Task: estimate the r²SCAN+rVV10 result for Au1 Ba1 La1 Se2 Te1 in Cmcm.
Answer: NN Au–Se separation 2.64 angstrom, NN Au–Te separation 2.79 angstrom, NN La–Se separation 3.04 angstrom and NN Ba–Se separation 3.34 angstrom

Q: What does r²SCAN+U give for Ce1 La1 O6 Ti2 in Pmn2₁?
A: The NN Ti–O separation is 2.03 angstrom, the NN Ce–O separation is 2.37 angstrom and the NN La–O separation is 2.40 angstrom.

Q: What does r²SCAN+U give for Cl6 Cr2 Na1 in C2/m?
A: The NN Cr–Cl separation is 2.37 angstrom and the NN Na–Cl separation is 2.80 angstrom.

Q: What does r2SCAN give for S3 Y1 Yb1 in Cmcm?
A: The NN Yb–S separation is 2.63 angstrom and the NN Y–S separation is 2.71 angstrom.

Task: estimate the r²SCAN+U result for BaInVF6 in P3m1.
Answer: NN V–F separation 1.94 angstrom, NN In–F separation 2.74 angstrom and NN Ba–F separation 2.76 angstrom

Q: What does r2SCAN give for Dy3Zn11 in Immm?
A: The closest Zn–Zn contact distance is 2.45 angstrom and the NN Dy–Zn separation is 3.01 angstrom.

Task: estimate the r2SCAN result for Cu1 Pt1 Si1 in Pnma.
Answer: NN Pt–Si separation 2.36 angstrom and NN Cu–Si separation 2.47 angstrom

Q: What does r2SCAN give for Au2 Pd6 Sn1 in P4₂/mnm?
A: The NN Pd–Sn separation is 2.72 angstrom and the NN Pd–Au separation is 2.73 angstrom.

Q: What does r²SCAN+rVV10 give for Bi2 Pd1 Pt1 Sr1 in P2₁/m?
A: The NN Pt–Bi separation is 2.70 angstrom, the NN Pd–Bi separation is 2.73 angstrom and the NN Sr–Pd separation is 3.25 angstrom.

Q: What does r2SCAN give for Li2 S2 in P4₂/mnm?
A: The closest S–S contact distance is 2.11 angstrom and the NN Li–S separation is 2.45 angstrom.

Q: What does r²SCAN+rVV10 give for At4Cl in P1?
A: The NN At–Cl separation is 2.56 angstrom and the closest At–At contact distance is 2.99 angstrom.

Q: What does r2SCAN give for In1 Li2 Sn1 in Pmmn?
A: The NN Li–Sn separation is 2.95 angstrom and the NN Li–In separation is 2.99 angstrom.

Q: What does r2SCAN give for Co2 Pt1 in C2/m?
A: The NN Co–Pt separation is 2.55 angstrom.

Q: What does r2SCAN give for Ta6W3Mo in P21/m?
A: The NN Ta–Mo separation is 2.77 angstrom, the NN Ta–W separation is 2.77 angstrom and the closest Ta–Ta contact distance is 2.81 angstrom.

Task: estimate the r2SCAN result for Ga2 Pd1 Pt3 Y2 in P3m1.
Answer: NN Pt–Ga separation 2.59 angstrom, NN Pd–Ga separation 2.64 angstrom and NN Y–Pt separation 2.91 angstrom

Task: estimate the r2SCAN result for Ba1 Ca2 Cu1 in P4/mmm.
Answer: NN Ca–Cu separation 3.13 angstrom and closest Ba–Ba contact distance 3.72 angstrom